DFT results

## C54 NbSi2 (space group Fddd)
HSE06 results
lowest zone-center optical phonon frequency (negative if imaginary): 204.2 1/cm

## ScAgTe2 (space group P3m1)
PBEsol results
lowest zone-center optical phonon frequency (negative if imaginary): 57.86 1/cm

## Zr3ScAg4 (space group I4mm)
PBEsol results
lowest zone-center optical phonon frequency (negative if imaginary): 66.91 1/cm

## Sr4B2O6BrCl (space group P3m1)
MACE-MPA-0+D3(BJ) (machine-learned potential) results
lowest zone-center optical phonon frequency (negative if imaginary): 63.46 1/cm

## Ca2PtPd (space group Fm-3m)
HSE06 results
lowest zone-center optical phonon frequency (negative if imaginary): 64.34 1/cm

## GdIr2Ga2 (space group I4/mmm)
PBEsol results
lowest zone-center optical phonon frequency (negative if imaginary): 75.79 1/cm

## Nb2Fe (space group P-3m1), at 2.5 GPa
HSE06 results
lowest zone-center optical phonon frequency (negative if imaginary): 190.0 1/cm

## thallium hexafluoroarsenate (TlAsF6) (space group R-3)
r2SCAN results
remark: doubtful: two programs disagree under PBEsol
lowest zone-center optical phonon frequency (negative if imaginary): 46.28 1/cm

## BaSrHgSb2 (space group Cmc21)
PBEsol results
lowest zone-center optical phonon frequency (negative if imaginary): 36.08 1/cm

## La3MnSb (space group P4mm)
HSE06 results
lowest zone-center optical phonon frequency (negative if imaginary): -131.5 1/cm

## ordered Rb0.5Li0.5Cl (space group Cmcm)
r2SCAN+D3(BJ) results
lowest zone-center optical phonon frequency (negative if imaginary): 30.95 1/cm
relative permittivity ε_r (electronic contribution, averaged over directions): 2.415
direction-averaged n(0): 1.554

## ZrGaTl2 (space group I4/mmm)
HSE06 results
lowest zone-center optical phonon frequency (negative if imaginary): 48.53 1/cm

## Zr4TiNb3Ge4 (space group I-42m)
PBEsol results
lowest zone-center optical phonon frequency (negative if imaginary): 94.61 1/cm

## niobium gallium carbide MAX phase
HSE06 results
lowest zone-center optical phonon frequency (negative if imaginary): 83.99 1/cm

## GaAl3P3Sb (space group P3m1)
MACE-MPA-0 (machine-learned potential) results
lowest zone-center optical phonon frequency (negative if imaginary): 57.00 1/cm

## Pt4Au (space group I4/m)
PBEsol results
lowest zone-center optical phonon frequency (negative if imaginary): 96.66 1/cm